Calculated properties

formula; space group; method; result
YPb3; Pm-3m; r²SCAN+rVV10; unit cell volume (Z = 1) 113.3 Å³
Sc2Ru3Al; Cmmm; DFT-PBEsol; unit cell volume (12 atoms) 179.7 Å³
NiGeSbO6; P-31c; r²SCAN+U; "unit cell volume 190.1 Å³; number of formula units Z 2"
CdSnSSe; Pmm2; PET-OMAD-S (machine-learned potential); unit cell volume (Z = 1) 91.78 Å³